1. Hf₂GeN (space group No. 194), compare: mixture: PBEsol against the same mixture relaxed again formation energy with respect to competing phases (PBEsol) 77 meV atom⁻¹